First-principles data

[PET-OMat-S (machine-learned potential)] Cu3C (space group R-3c): unit-cell volume (hexagonal axes) = 274.9 Å³, number of formula units Z = 6, volume per atom = 11.46 Å³
[r²SCAN-L] Ir3Ga2Al (space group P4/mmm): unit-cell volume (6 atoms) = 83.64 Å³
[WC] HfTiP (space group P-62m): unit-cell volume (9 atoms) = 141.9 Å³
[DFT-r2SCAN] SrCa2Ge6 (space group P6/mmm): unit-cell volume = 216.1 Å³, number of atoms in the cell = 9
[SevenNet-l3i5 (machine-learned potential)] Fe3Ir4In (space group Pmmm) (remark: doubtful: it relaxed to a cell whose proportions differ from the given one's by over 8%): unit-cell volume = 114.7 Å³, number of formula units Z = 1
[DFT-r2SCAN] Zr7Zn2Te2 (space group Imm2): unit-cell volume (Z = 2) = 486.2 Å³
[Tersoff (force field)] GeSi13 (space group R3m): unit-cell volume (hexagonal axes) = 848.6 Å³, number of formula units Z = 3
[DFT-r2SCAN] SrZrGe2O7 (space group C2): unit-cell volume = 306.6 Å³, number of formula units Z = 2
[Stillinger-Weber (force field)] Hg2SeTe (space group P-4m2): unit-cell volume = 123.4 Å³, number of formula units Z = 1
[DFT-r2SCAN] Ba2Sb3AsP2 (space group P1): unit-cell volume = 250.6 Å³, number of atoms in the cell = 8
[MACE-MPA-0 (machine-learned potential)] MnAg2SnTe4 (space group I-42m): unit-cell volume = 540.8 Å³, number of atoms in the cell = 16, volume per atom = 33.80 Å³
[r²SCAN+rVV10] TcAs23Te24Se23Br (space group P1): unit-cell volume (Z = 1) = 2076 Å³
[SevenNet-0 (machine-learned potential)] WAg3 (space group Pm-3m): unit-cell volume = 70.43 Å³, number of formula units Z = 1
[DFT-r2SCAN] HfTa2Fe9 (space group R-3m): unit-cell volume (hexagonal axes) = 482.0 Å³, number of atoms in the cell = 36
[MACE-MPA-0 (machine-learned potential)] GaNbO4 (space group Cmcm): unit-cell volume (Z = 4) = 320.7 Å³, volume per atom = 13.36 Å³
[DFT-PBEsol] NbWB (space group Cmcm): unit-cell volume = 152.5 Å³, number of atoms in the cell = 12, volume per atom = 12.71 Å³
[r²SCAN+U] CaLaTiO4 (space group Aem2): unit-cell volume = 378.0 Å³, number of atoms in the cell = 28
[PET-OMAD-S (machine-learned potential)] CaHN (space group I4mm): unit-cell volume (6 atoms) = 68.59 Å³
[rSCAN] MgHgGePbP4 (space group I-4): unit-cell volume = 391.8 Å³, number of formula units Z = 2
[MACE-MPA-0 (machine-learned potential)] PbCdS2 (space group R-3m): unit-cell volume (hexagonal axes) = 283.6 Å³, number of formula units Z = 3, volume per atom = 23.63 Å³
[optB88-vdW] Pd3AlGa2O6 (space group C2/m): unit-cell volume (Z = 2) = 274.2 Å³
[LAK] Y2Si (space group R-3m): unit-cell volume (hexagonal axes) = 277.3 Å³, number of formula units Z = 3
[DFT-r2SCAN] MoRu6Ga5 (space group Immm): unit-cell volume (24 atoms) = 328.3 Å³
[PET-OMAD-S (machine-learned potential)] Y2RuSi (space group Amm2): unit-cell volume = 169.6 Å³, number of atoms in the cell = 8